Computed values

crystal & symmetry & method & result \\
\hline
Sn3CdSe4 & C2/m & vdW-DF-C09 & cell volume V (Z = 4) 844.0 Å³; volume per atom 26.37 Å³ \\
CaCd2P2 & P-3m1 & r2SCAN & cell volume V (Z = 1) 112.2 Å³; volume per atom 22.43 Å³ \\
CrTi₂O₅ & Pmma, orthorhombic & r²SCAN+U & conventional cell volume (16 atoms) 173.9 Å³ \\
TaNbC & Cm, monoclinic & r2SCAN & cell volume 250.5 Å³; number of atoms in the cell 18; volume per atom 13.92 Å³ \\
Cr₄RuIr₄ & Imm2, orthorhombic & HSE06 & unit cell volume 231.7 Å³; number of formula units Z 2 \\
HfZrN₂ & Pmmn, orthorhombic & PET-MAD-S 1.6 (machine-learned potential) & unit cell volume 94.29 Å³; number of formula units Z 2 \\
WCrFeAl & F4̄3m, cubic & PBEsol & unit cell volume (16 atoms) 201.5 Å³ \\
GeSO & Cm, monoclinic & BEEF-vdW & volume of the unit cell 409.5 Å³; number of formula units Z 8 \\
Au₄BiPb & F4̄3m, cubic & r2SCAN & unit cell volume 520.6 Å³; number of atoms in the cell 24 \\
normal spinel cobalt gallate & - & SevenNet-l3i5 (machine-learned potential) & volume of the unit cell (Z = 8) 604.5 Å³ \\
Mn2Pd & Cmcm & r2SCAN & volume of the unit cell (Z = 4) 177.5 Å³; volume per atom 14.79 Å³ \\
Li₂AcInSe₃S & Cm, monoclinic & r2SCAN & unit-cell volume (16 atoms) 392.4 Å³ \\
CsYHgSe3 & Cmcm & r²SCAN+D4 & unit cell volume 752.9 Å³; number of formula units Z 4 \\
γ2-Mn₅Al₈ & R3m, rhombohedral & r2SCAN & unit-cell volume (hexagonal axes) 1129 Å³; number of atoms in the cell 78 \\
hcp ruthenium & - & PBE0 & volume of the unit cell (2 atoms) 26.40 Å³ \\
AlB2-type tantalum diboride & P6/mmm, hexagonal & PET-MAD-S 1.6 (machine-learned potential) & cell volume V (3 atoms) 27.37 Å³ \\
Cs2Rb2NaLi3S4 & Fmm2 & PET-OMat-S (machine-learned potential) & volume of the conventional unit cell (48 atoms) 1286 Å³; volume per atom 26.80 Å³ \\
MoPd₃ & I4/mmm, tetragonal & SCAN+rVV10 & conventional cell volume 116.5 Å³; number of atoms in the cell 8 \\
NbTe₄ (niobium tetratelluride) & P4/mcc, tetragonal & PET-OMAD-S (machine-learned potential) & volume of the unit cell 287.1 Å³; number of formula units Z 2; volume per atom 28.71 Å³ \\
KCu₃S₂ & R3̄m, rhombohedral & r2SCAN & unit-cell volume (hexagonal axes) 325.5 Å³; number of formula units Z 3 \\
CsNa₅Bi₂ & P3m1, trigonal & HSE06 & unit cell volume (8 atoms) 300.2 Å³ \\
AgHg₂AlS₄ & I4̄, tetragonal & r²SCAN+rVV10 & unit cell volume 370.9 Å³; number of atoms in the cell 16; volume per atom 23.18 Å³ \\
rock-salt gallium telluride & Fm3̄m, cubic & optB88-vdW & conventional cell volume (8 atoms) 209.1 Å³ \\
elpasolite Cs₂KEuF₆ & - & r²SCAN+rVV10 & conventional cell volume (Z = 4) 843.6 Å³; volume per atom 21.09 Å³ \\
CaPbTi2O6 & Pmm2 & PBEsol & unit cell volume (10 atoms) 126.7 Å³; volume per atom 12.67 Å³ \\
Sc₃AlO & Pm3̄m, cubic & r2SCAN & unit cell volume (Z = 1) 83.51 Å³ \\
GePbN2O & Cm & MACE-MPA-0+D3(BJ) (machine-learned potential) & unit cell volume (20 atoms) 326.7 Å³; volume per atom 16.33 Å³ \\
MoNi & P-6m2 & r2SCAN & cell volume V 26.40 Å³; number of atoms in the cell 2 \\
Sr₂ZnO₃ & Immm, orthorhombic & r²SCAN0 & conventional cell volume 176.5 Å³; number of formula units Z 2; volume per atom 14.71 Å³ \\
Al₃SbAs₂ & P3m1, trigonal & PBE & volume of the unit cell (6 atoms) 154.2 Å³ \\
Fe₄Co₃Pd & I4/mmm, tetragonal & PBEsol & conventional cell volume 185.1 Å³; number of formula units Z 2 \\
GeNF & P-3m1 & vdW-DF-cx & unit cell volume 80.04 Å³; number of formula units Z 2 \\